First-principles data

r2SCAN+rVV10 gives PaSBr3 (C2/m) a principal component of the electric field gradient at the protactinium site of -33.6 ×10²¹ V/m², a η of the EFG at Pa of 0.21, a principal component of the electric field gradient at the sulfur site of 1.46 ×10²¹ V/m², a η of the EFG at S of 0.43, an absolute value of eQV_zz/h at the sulfur nucleus of 2.44 MHz and a highest ν_NQR(S) of 1.26 MHz. r²SCAN gives ZnIr2Mg8 (C2/m) a principal component of the electric field gradient at the zinc site of 4.75 ×10²¹ V/m², a η of the EFG at Zn of 0.97, an absolute value of eQV_zz/h at the zinc nucleus of 14.0 MHz and a highest ν_NQR(Zn) of 3.72 MHz. r²SCAN predicts that PtPd4Co (C2/m) has a principal component of the electric field gradient at the cobalt site of -0.78 ×10²¹ V/m², a η of the EFG at Co of 0.81, an absolute value of eQV_zz/h at the cobalt nucleus of 7.91 MHz and a highest ν_NQR(Co) of 1.58 MHz. r²SCAN predicts that Au2CuCa8 (Cm) has a principal component of the electric field gradient at the copper site of -1.51 ×10²¹ V/m², a η of the EFG at Cu of 0.75, an absolute value of eQV_zz/h at the copper nucleus of 8.02 MHz and a highest ν_NQR(Cu) of 4.37 MHz. r²SCAN gives Ti4CN3 (Pm-3m) a principal component of the electric field gradient at the carbon site of 0.00 ×10²¹ V/m², a principal component of the electric field gradient at the nitrogen site of 0.05 ×10²¹ V/m², a η of the EFG at N of 0.00, an absolute value of eQV_zz/h at the nitrogen nucleus of 0.022 MHz and a highest ν_NQR(N) of 0.017 MHz. r²SCAN predicts that TlLiSiF6 (P312) has a principal component of the electric field gradient at the silicon site of 0.075 ×10²¹ V/m², a η of the EFG at Si of 0.00, a principal component of the electric field gradient at the fluorine site of 11.5 ×10²¹ V/m² and a η of the EFG at F of 0.17. r²SCAN predicts that Pd2LaSi2 (I4/mmm) has a principal component of the electric field gradient at the lanthanum site of 0.02 ×10²¹ V/m², a principal component of the electric field gradient at the silicon site of 1.63 ×10²¹ V/m² and a η of the EFG at Si of 0.00. r2SCAN+rVV10 predicts that NbNaKBr6 (P-31c) has a principal component of the electric field gradient at the bromine site of 19.6 ×10²¹ V/m², a η of the EFG at Br of 0.40, an absolute value of eQV_zz/h at the bromine nucleus of 146 MHz and a highest ν_NQR(Br) of 75.1 MHz. r²SCAN gives Ir3MnY2 (P63/mmc) a principal component of the electric field gradient at the yttrium site of 1.32 ×10²¹ V/m², a η of the EFG at Y of 0.22, a principal component of the electric field gradient at the manganese site of -5.29 ×10²¹ V/m², a η of the EFG at Mn of 0.03, an absolute value of eQV_zz/h at the manganese nucleus of 42.2 MHz and a highest ν_NQR(Mn) of 12.7 MHz. r2SCAN+rVV10 gives TlSeS (C2) a principal component of the electric field gradient at the thallium site of 6.39 ×10²¹ V/m², a η of the EFG at Tl of 0.90, a principal component of the electric field gradient at the selenium site of 60.3 ×10²¹ V/m², a η of the EFG at Se of 0.10, a principal component of the electric field gradient at the sulfur site of -21.5 ×10²¹ V/m² and a η of the EFG at S of 0.74. r2SCAN+rVV10 gives Y2ScZrBi4 (P2/m) a principal component of the electric field gradient at the scandium site of 0.47 ×10²¹ V/m², a η of the EFG at Sc of 0.70, an absolute value of eQV_zz/h at the scandium nucleus of 2.50 MHz, a highest ν_NQR(Sc) of 0.508 MHz, a principal component of the electric field gradient at the zirconium site of 1.04 ×10²¹ V/m² and a η of the EFG at Zr of 0.46. r²SCAN gives ThMgNa2S4 (P2/m) a principal component of the electric field gradient at the magnesium site of -0.33 ×10²¹ V/m², a η of the EFG at Mg of 0.51, an absolute value of eQV_zz/h at the magnesium nucleus of 1.59 MHz, a highest ν_NQR(Mg) of 0.457 MHz, a principal component of the electric field gradient at the thorium site of -14.4 ×10²¹ V/m² and a η of the EFG at Th of 0.94. r2SCAN+U predicts that Pu2YF8 (C2/m) has a principal component of the electric field gradient at the yttrium site of -11.4 ×10²¹ V/m² and a η of the EFG at Y of 0.73. r2SCAN+rVV10 predicts that (H3O)2SnF6·2H2O (P21/c) has a principal component of the electric field gradient at the tin site of -5.83 ×10²¹ V/m² and a η of the EFG at Sn of 0.57. r²SCAN gives TcU3Rb2O12 (R-3m) a principal component of the electric field gradient at the rubidium site of 0.164 ×10²¹ V/m², a η of the EFG at Rb of 0.00, an absolute value of eQV_zz/h at the rubidium nucleus of 0.529 MHz, a highest ν_NQR(Rb) of 0.264 MHz, a principal component of the electric field gradient at the technetium site of 0.88 ×10²¹ V/m² and a η of the EFG at Tc of 0.00. r²SCAN gives ZnFeZr4 (P4/mcc) a principal component of the electric field gradient at the zinc site of 4.20 ×10²¹ V/m², a η of the EFG at Zn of 0.00, an absolute value of eQV_zz/h at the zinc nucleus of 12.4 MHz and a highest ν_NQR(Zn) of 3.71 MHz. r²SCAN predicts that Al9FeSr (P63/mmc) has a principal component of the electric field gradient at the strontium site of -1.86 ×10²¹ V/m², a η of the EFG at Sr of 0.00, an absolute value of eQV_zz/h at the strontium nucleus of 13.7 MHz, a highest ν_NQR(Sr) of 2.29 MHz, a principal component of the electric field gradient at the iron site of -0.88 ×10²¹ V/m² and a η of the EFG at Fe of 0.00. r2SCAN+rVV10 gives (C6H8N2)(C6Br2F4) (P-1) a principal component of the electric field gradient at the nitrogen site of -9.65 ×10²¹ V/m², a η of the EFG at N of 0.42, an absolute value of eQV_zz/h at the nitrogen nucleus of 4.77 MHz, a highest ν_NQR(N) of 4.08 MHz, a principal component of the electric field gradient at the bromine site of 86.4 ×10²¹ V/m² and a η of the EFG at Br of 0.10. r²SCAN predicts that Co4GeAs3 (Pm) has a principal component of the electric field gradient at the germanium site of 8.62 ×10²¹ V/m², a η of the EFG at Ge of 0.81, an absolute value of eQV_zz/h at the germanium nucleus of 40.8 MHz and a highest ν_NQR(Ge) of 6.43 MHz. r2SCAN+rVV10 gives InLa2CaN (P4/mmm) a principal component of the electric field gradient at the nitrogen site of 1.98 ×10²¹ V/m², a η of the EFG at N of 0.00, an absolute value of eQV_zz/h at the nitrogen nucleus of 0.978 MHz and a highest ν_NQR(N) of 0.734 MHz. r2SCAN+U predicts that USrTlBr6 (P-31c) has a principal component of the electric field gradient at the thallium site of 1.35 ×10²¹ V/m², a η of the EFG at Tl of 0.00, a principal component of the electric field gradient at the strontium site of 1.25 ×10²¹ V/m², a η of the EFG at Sr of 0.00, an absolute value of eQV_zz/h at the strontium nucleus of 9.22 MHz and a highest ν_NQR(Sr) of 1.54 MHz. r²SCAN predicts that Pd3MgB (P4/mbm) has a principal component of the electric field gradient at the magnesium site of 1.28 ×10²¹ V/m², a η of the EFG at Mg of 0.38, an absolute value of eQV_zz/h at the magnesium nucleus of 6.18 MHz, a highest ν_NQR(Mg) of 1.80 MHz, a principal component of the electric field gradient at the boron site of 0.22 ×10²¹ V/m² and a η of the EFG at B of 0.00. r²SCAN gives CeI2O6F2 (Pna21) a principal component of the electric field gradient at the cerium site of -13.1 ×10²¹ V/m² and a η of the EFG at Ce of 0.89. r²SCAN predicts that Co6MoTa (P-6m2) has a principal component of the electric field gradient at the tantalum site of -7.13 ×10²¹ V/m², a η of the EFG at Ta of 0.20, an absolute value of eQV_zz/h at the tantalum nucleus of 546 MHz, a highest ν_NQR(Ta) of 117 MHz, a principal component of the electric field gradient at the molybdenum site of -3.75 ×10²¹ V/m² and a η of the EFG at Mo of 0.64.